DFT results

At the r2SCAN level, KCd2Zn2P3 [R-3m] shows a total spin moment of 0.00 μB per formula unit.

According to HSE06+D3, orthorhombic Sb2S3 [Pnma, #62] has a total magnetic moment of 0.00 μB per formula unit.

At the r2SCAN level, orthorhombic Sc3Co4P4 [Immm, #71] shows a net magnetic moment of 0.00 μB per formula unit.

According to r2SCAN, cubic Fe2VAl [Fm-3m, #225] has a total spin moment of 0.00 μB per formula unit.